First-principles data

With MACE-MPA-0 (machine-learned potential), we obtain for Fe2Co3Ga in C2/m, No. 12 a conventional cell volume of 141.9 Å³, a number of atoms in the cell of 12 and a volume per atom of 11.83 Å³.

With DFT (r2SCAN), we obtain for hexagonal close-packed Ru a conventional cell volume of 27.09 Å³, a number of atoms in the cell of 2 and a volume per atom of 13.55 Å³.

With DFT-PBEsol, we obtain for AuAgCu in I4mm, No. 107 a conventional cell volume of 90.14 Å³ and a number of formula units Z of 2.

With PET-OMAD-S (machine-learned potential), we obtain for Zr4AlCd in P-6m2, No. 187 a conventional cell volume (6 atoms) of 124.0 Å³.

With MACE-MPA-0 (machine-learned potential), we obtain for Sr4As2O in I4/mmm, No. 139 a conventional cell volume of 390.5 Å³ and a number of atoms in the cell of 14.

Calculations on AgMgSn in I4mm with PET-MAD-S 1.6 (machine-learned potential) yield a conventional cell volume of 125.7 Å³, a number of formula units Z of 2 and a volume per atom of 20.95 Å³.

Calculations on CuAu-ordered CuGaSe2 with PET-MAD-S 1.6 (machine-learned potential) yield a conventional cell volume of 87.38 Å³, a number of formula units Z of 1 and a volume per atom of 21.84 Å³.

With DFT (r2SCAN), we obtain for NdNiC in P42/mmc, No. 131 a conventional cell volume of 98.76 Å³ and a number of atoms in the cell of 6.

With rigid-ion Morse (force field), we obtain for MgZnO2 in C2/m, No. 12 a conventional cell volume of 297.2 Å³ and a number of formula units Z of 8.

With MACE-MPA-0+D3(BJ) (machine-learned potential), we obtain for Cd2HfGeO6 in R3, No. 146 a conventional cell volume (hexagonal axes) of 348.5 Å³ and a number of atoms in the cell of 30.

With r2SCAN+rVV10, we obtain for Nb2Se9 in C2/c, No. 15 a conventional cell volume of 1141 Å³ and a number of atoms in the cell of 44.

Calculations on BiAs7O12 in P1, No. 1 with SevenNet-0+D3(BJ) (machine-learned potential) yield a conventional cell volume of 307.6 Å³ and a number of atoms in the cell of 20.

Calculations on RuB in Immm, No. 71 with DFT (r2SCAN) yield a conventional cell volume (Z = 4) of 82.21 Å³ and a volume per atom of 10.28 Å³.

With r2SCAN+rVV10, we obtain for MgMnFeS3 in P4/nmm, No. 129 a conventional cell volume (12 atoms) of 208.6 Å³.

With DFT (r2SCAN), we obtain for Rh4Co6NiRu in P-1, No. 2 (remark: doubtful) a conventional cell volume (12 atoms) of 147.2 Å³ and a volume per atom of 12.27 Å³.

Calculations on FeNi3 in Fmmm with SevenNet-0 (machine-learned potential) yield a conventional cell volume of 352.8 Å³ and a number of formula units Z of 8.

With DFT (r2SCAN), we obtain for ZrFe6Al6 in Immm, No. 71 a conventional cell volume of 356.5 Å³ and a number of formula units Z of 2.

With DFT (r2SCAN), we obtain for FeGe2 in C2/m, No. 12 a conventional cell volume of 291.2 Å³ and a number of formula units Z of 6.

With PET-OMAD-S (machine-learned potential), we obtain for ScAlN2 in P-3m1, No. 164 a conventional cell volume of 116.6 Å³ and a number of formula units Z of 3.

Calculations on MgTi2ON2 in P4/nmm, No. 129 with DFT (r2SCAN) yield a conventional cell volume of 113.8 Å³ and a number of formula units Z of 2.

Calculations on Cu4CdHgI8 in Amm2, No. 38 with DFT (r2SCAN) yield a conventional cell volume of 933.2 Å³ and a number of formula units Z of 2.

Calculations on TiO2 in P42/nmc, No. 137 with DFT-PBE yield a conventional cell volume (6 atoms) of 61.39 Å³ and a volume per atom of 10.23 Å³.

Calculations on BaTiP2 in Cmcm, No. 63 with DFT (r2SCAN) yield a conventional cell volume (Z = 4) of 391.8 Å³.

With r2SCAN+rVV10, we obtain for ThAsN in P4/nmm, No. 129 a conventional cell volume of 125.7 Å³, a number of formula units Z of 2 and a volume per atom of 20.95 Å³.